DFT results

monoclinic C₁₈H₈S₆ (P2₁/c, monoclinic) by r²SCAN+rVV10 shifted to the HSE06 gap -> refractive index at 589 nm (at 24° from a) 2.38, refractive index at 589 nm (along b) 3.81, refractive index at 589 nm (at 32° from c) 4.00
orthorhombic RbIO₂Cl₂ (Cmcm, orthorhombic) by r²SCAN+rVV10 shifted to the HSE06 gap -> refractive index at 589 nm (along a) 2.16, refractive index at 589 nm (along b) 1.65, refractive index at 589 nm (along c) 1.79
trigonal SrMnPoO₆ (P312, trigonal) by r²SCAN shifted to the HSE06 gap -> refractive index at 589 nm (across c) 2.31, refractive index at 589 nm (along c) 2.05
tetragonal Cu₂MgGeSe₄ (I-42m, tetragonal) by r²SCAN shifted to the HSE06 gap -> refractive index at 589 nm (across c) 3.28, refractive index at 589 nm (along c) 3.49
tetragonal indium(I) bromide (I4₁/amd, tetragonal) by r²SCAN+rVV10 shifted to the HSE06 gap -> refractive index at 589 nm (across c) 3.28, refractive index at 589 nm (along c) 3.11
orthorhombic BiScO₄ (Cmmm, orthorhombic) by r²SCAN shifted to the HSE06 gap -> refractive index at 589 nm (along a) 2.46, refractive index at 589 nm (along b) 2.24, refractive index at 589 nm (along c) 2.33
RbGdO2 (R-3m) by r²SCAN shifted to the HSE06 gap -> refractive index at 589 nm (across c) 1.92, refractive index at 589 nm (along c) 1.84
triclinic Tl₃B₃Se₁₀ (P-1, triclinic) by r²SCAN shifted to the HSE06 gap -> refractive index at 589 nm (at 49° from b) 2.84, refractive index at 589 nm (at 27° from a) 2.87, refractive index at 589 nm (at 42° from c) 3.22
orthorhombic Rb₂MnO₃ (Cmcm, orthorhombic) by r²SCAN+U shifted to the HSE06 gap -> refractive index at 589 nm (along a) 1.88, refractive index at 589 nm (along b) 1.91, refractive index at 589 nm (along c) 2.04
rhombohedral La₃Mn₂Sb₃O₁₄ (R-3m, rhombohedral) by r²SCAN+U shifted to the HSE06 gap -> refractive index at 589 nm (across c) 2.02, refractive index at 589 nm (along c) 2.03
V2MoAl (P42/mmc) by PBEsol (remark: doubtful: two programs disagree under PBEsol) -> refractive index at 589 nm 3.570, extinction coefficient at 589 nm 3.403, extinction coefficient at 193 nm 2.048
hexagonal potassium antimonide by r²SCAN+rVV10 shifted to the HSE06 gap -> refractive index at 589 nm (across c) 3.32, refractive index at 589 nm (along c) 3.78